First-principles data

Task: estimate the GGA-PBEsol result for La2AgGa10 (C2/m) (remark: doubtful: it relaxed to a cell whose proportions differ from the given one's by over 8%).
Answer: volume of the unit cell (Z = 2) 508.0 Å³

Q: What does r2SCAN+D3(BJ) give for Hf2VS2Se3Te (Cm)?
A: The volume of the unit cell is 424.0 Å³ and the number of atoms in the cell is 18.

Task: estimate the r2SCAN+rVV10 result for La2GeI2 (P3m1, no. 156).
Answer: volume of the unit cell 186.9 Å³ and number of formula units Z 1

Q: What does GGA-PBE give for In2PAs (R3m, no. 160)?
A: The volume of the unit cell (hexagonal axes, 12 atoms) is 336.1 Å³ and the volume per atom is 28.01 Å³.

Q: What does GGA-PBE give for AlIn3Sb3As (Pm, no. 6)?
A: The volume of the unit cell is 263.3 Å³, the number of atoms in the cell is 8 and the volume per atom is 32.92 Å³.

Q: What does GGA-PBE give for TaBiSe4 (Cm, no. 8)?
A: The volume of the unit cell (12 atoms) is 349.9 Å³.

Task: estimate the r²SCAN result for Zr6AlGe (C2).
Answer: volume of the unit cell (32 atoms) 688.6 Å³ and volume per atom 21.52 Å³

Task: estimate the MACE-MPA-0 (machine-learned potential) result for YLaSbO2 (I4mm, no. 107).
Answer: volume of the unit cell 213.1 Å³ and number of formula units Z 2

Task: estimate the GFN1-xTB (tight binding) result for Al5NP3As (Imm2).
Answer: volume of the unit cell (Z = 2) 389.4 Å³

Task: estimate the rMS-RPBEl result for CmO2 (Fm-3m, no. 225).
Answer: volume of the unit cell (12 atoms) 158.3 Å³

Q: What does SevenNet-l3i5 (machine-learned potential) give for SnGe2O6 (C2, no. 5)?
A: The volume of the unit cell is 280.1 Å³, the number of formula units Z is 2 and the volume per atom is 15.56 Å³.

Q: What does r2SCAN+rVV10 give for PdPt3Ge2 (Pmc21)?
A: The volume of the unit cell (12 atoms) is 184.2 Å³ and the volume per atom is 15.35 Å³.

Q: What does vdW-DF-cx give for Sn2GeSi (I-42d)?
A: The volume of the unit cell (16 atoms) is 451.7 Å³.

Q: What does MS2 give for AuRbS (P-6m2, no. 187)?
A: The volume of the unit cell (Z = 1) is 80.38 Å³.

Q: What does r²SCAN give for Cr3Mg16S19 (R3, no. 146)?
A: The volume of the unit cell (hexagonal axes, 114 atoms) is 1979 Å³ and the volume per atom is 17.36 Å³.

Q: What does GGA-PBE give for half-Heusler BiNiLu (F-43m, no. 216)?
A: The volume of the unit cell is 262.9 Å³ and the number of atoms in the cell is 12.